DFT results

Calculations on FeNiRh$_{2}$ [#139] with DFT-r2SCAN yield a volume of 12.7 Å³ per atom.
Calculations on Ni$_{2}$FeSe$_{3}$ [#59] with r²SCAN+rVV10 yield a volume of 18.7 Å³ per atom.
Calculations on non-crystalline 63Al$_{2}$O$_{3}$·37Y$_{2}$O$_{3}$ with r²SCAN+rVV10 (remark: a learned potential made the glass; this method failed its lab check; its conductivities tend to be low) yield a Allen-Feldman thermal conductivity (100 K) of 0.469 W/(m K), a Allen-Feldman thermal conductivity (150 K) of 0.682 W/(m K), a Allen-Feldman thermal conductivity (200 K) of 0.839 W/(m K), a Allen-Feldman thermal conductivity (250 K) of 0.953 W/(m K), a Allen-Feldman thermal conductivity (400 K) of 1.14 W/(m K) and a Allen-Feldman thermal conductivity (500 K) of 1.20 W/(m K).
Calculations on a thin film exposing the (100) face of BaAl$_{2}$S$_{4}$ (thickness t ≈ 8 Å (ordered-cell indices), Se substitution at the outermost S sites) with optB88-vdW yield an ionization potential of 6.26 eV.